Q: What does r²SCAN give for hexagonal InPtTh (space group P-62m)?
A: The average DOS within approximately ±0.2 eV of the Fermi level is 0.402 states/eV per atom.

Task: estimate the r²SCAN result for tetragonal AlPt$_{5}$Si (space group P4/mmm).
Answer: second-order elastic constant C$_{11}$ 332 GPa, second-order elastic constant C$_{12}$ 219 GPa, second-order elastic constant C$_{13}$ 173 GPa, second-order elastic constant C$_{33}$ 346 GPa, second-order elastic constant C$_{44}$ 98.4 GPa and second-order elastic constant C$_{66}$ 137 GPa

Q: What does r²SCAN give for hexagonal AuCaAs (space group P6$_{3}$/mmc)?
A: The bulk modulus B is 69 GPa.

Q: What does r2SCAN and HSE06 give for orthorhombic AlCuKF$_{6}$ (space group Pnma)?
A: The static dielectric constant κ is 7.2.

Task: estimate the r²SCAN result for cubic BiY$_{2}$Se (space group Fd-3m) (lattice parameters set to Y$_{2}$BiTe values).
Answer: average DOS within approximately ±0.4 eV of the Fermi level 0.421 states/eV per atom

Q: What does r²SCAN give for tetragonal Zn$_{3}$AuCa$_{2}$Ge$_{4}$ (space group P-4m2)?
A: The Au 5d orbital occupancy per atom is 9.7, the gold 5d band centre (filled states only, Fermi level at zero) is -5.17 eV, the Zn 3d orbital occupancy per atom is 9.9, the zinc 3d band centre (filled states only, Fermi level at zero) is -7.79 eV, the Ge 4s orbital occupancy per atom is 1.7 and the germanium 4s band centre (filled states only, Fermi level at zero) is -8.62 eV.

Q: What does HSE06+SOC give for electron carriers in tetragonal CdMgGe$_{2}$P$_{4}$ (space group I-4)?
A: The Seebeck coefficient S at T = 300 K and doping concentration 1e+18 cm⁻³ is -501 μV/K, the Seebeck coefficient S at T = 300 K and doping concentration 1e+19 cm⁻³ is -312 μV/K, the Seebeck coefficient S at T = 300 K and doping concentration 1e+20 cm⁻³ is -149 μV/K and the Seebeck coefficient S at T = 300 K and doping concentration 1e+21 cm⁻³ is -57 μV/K.

Q: What does r2SCAN+SOC give for p-type carriers in CdCl2-type cadmium bromide?
A: The Seebeck coefficient S at T = 300 K and doping concentration 1e+18 cm⁻³ is 738 μV/K, the Seebeck coefficient S at T = 300 K and doping concentration 1e+19 cm⁻³ is 540 μV/K, the Seebeck coefficient S at T = 300 K and doping concentration 1e+20 cm⁻³ is 346 μV/K and the Seebeck coefficient S at T = 300 K and doping concentration 1e+21 cm⁻³ is 169 μV/K.